tetragonal Hf4NiAs (I422, tetragonal) / r2SCAN meta-GGA / real part of the relative permittivity at 633 nm: -1.0 / imaginary dielectric function ε2(633 nm): 17